Simulation summary

With DFT (PBEsol), we obtain for trirutile cobalt tantalate a cell volume (Z = 2) of 203.4 Å³.
With r2SCAN meta-GGA, we obtain for CaIn2As2 in P63/mmc a cell volume of 268.3 Å³, a number of formula units Z of 2 and a volume per atom of 26.83 Å³.
Calculations on Mg<sub>2</sub>PtSb in Fm-3m with r2SCAN meta-GGA yield a cell volume of 303.8 Å³ and a number of formula units Z of 4.
Calculations on In<sub>3</sub>TlSb<sub>2</sub>Bi<sub>2</sub> in Cm with PET-OMat-S (machine-learned potential) yield a cell volume of 625.2 Å³, a number of formula units Z of 2 and a volume per atom of 39.07 Å³.
Calculations on LaCuSnSe<sub>3</sub> in Pnma with r2SCAN meta-GGA yield a cell volume of 602.4 Å³ and a number of formula units Z of 4.
With r2SCAN meta-GGA, we obtain for CsCl-type MgPd a cell volume of 31.32 Å³ and a number of formula units Z of 1.
With DFT (PBEsol), we obtain for Sc<sub>2</sub>Cu<sub>2</sub>Al in Immm a cell volume of 167.5 Å³ and a number of atoms in the cell of 10.
Calculations on KTiCd5 in P4/nmm with r2SCAN meta-GGA yield a cell volume of 345.4 Å³ and a number of formula units Z of 2.